Computed values

* tetragonal CaMoO4 (112)/triclinic Ca2V2O7 (101) junction: r2SCAN+rVV10 with HSE06 band edges valence offset (film less substrate) -0.142 eV, conduction offset (film less substrate) 0.168 eV
* tetragonal CdSnP2 (101)/tetragonal CdSnAs2 (101) junction, coincidence cell 3: r2SCAN+rVV10 (remark: not checked against measurements) valence offset (film less substrate) -0.33 eV, conduction offset (film less substrate) 0.50 eV
* orthorhombic Cu2MgSiS4 (010)/rhombohedral Ca2PI (0001) junction: r2SCAN+rVV10 with HSE06 band edges valence offset (film less substrate) -0.26 eV, conduction offset (film less substrate) 0.52 eV
* P-3m1 Ac2O3(01-11) on Pnma YCuS2(101): r2SCAN+rVV10 with HSE06 band edges valence offset (film less substrate) -0.91 eV, conduction offset (film less substrate) 1.32 eV
* orthorhombic AlGaN2 (100) [wurtzite (11-20)]/cubic Cu3VS4 (110) junction, coincidence cell 2: r2SCAN+rVV10 with HSE06 band edges valence offset (film less substrate) -0.980 eV, conduction offset (film less substrate) 1.41 eV
* tetragonal CuAlS2 (110)/cubic InAs (110) junction: r2SCAN+rVV10 with HSE06 band edges valence offset (film less substrate) -0.60 eV, conduction offset (film less substrate) 2.25 eV
* trigonal SrMg2N2 (0001)/cubic Ge (111) junction, coincidence cell 2: r2SCAN+rVV10 with HSE06 band edges valence offset (film less substrate) -0.723 eV, conduction offset (film less substrate) 1.55 eV
* monoclinic BaO2H2 (10-1)/SnSe (111) [Cmcm] junction: r2SCAN+rVV10 with HSE06 band edges valence offset (film less substrate) -3.41 eV, conduction offset (film less substrate) 2.58 eV
* monoclinic Ba2Bi2O5 (100)/orthorhombic AlGaN2 (110) [wurtzite (10-10)] junction: r2SCAN+rVV10 with HSE06 band edges valence offset (film less substrate) 0.169 eV, conduction offset (film less substrate) -1.49 eV
* cubic SrF2 (111)/tetragonal HfO2 (101) junction: r2SCAN+rVV10 with HSE06 band edges valence offset (film less substrate) -2.36 eV, conduction offset (film less substrate) 0.405 eV
* I-42d CuGaSe2(110) on I-42d ZnGeP2(110): r2SCAN+rVV10 (remark: not checked against measurements) valence offset (film less substrate) 0.26 eV, conduction offset (film less substrate) -0.57 eV
* monoclinic Lu2Si2O7 (110)/hexagonal WS2 (0001) junction: r2SCAN+rVV10 with HSE06 band edges valence offset (film less substrate) -2.70 eV, conduction offset (film less substrate) 2.52 eV
* rhombohedral Bi2Se3 (0001)/rhombohedral MoS2 (0001) junction: r2SCAN+rVV10 with HSE06 band edges valence offset (film less substrate) -0.15 eV
* R-3m CsICl2(01-12) on P63mc ZnO(10-10): r2SCAN+rVV10 with HSE06 band edges valence offset (film less substrate) 0.0229 eV, conduction offset (film less substrate) 0.707 eV
* cubic GaP (110)/cubic MgSc2S4 (110) junction: r2SCAN+rVV10 with HSE06 band edges valence offset (film less substrate) 1.60 eV, conduction offset (film less substrate) 1.21 eV
* P4/nmm BaHCl(001) on F-43m InP(110): r2SCAN+rVV10 with HSE06 band edges valence offset (film less substrate) -1.25 eV, conduction offset (film less substrate) 1.80 eV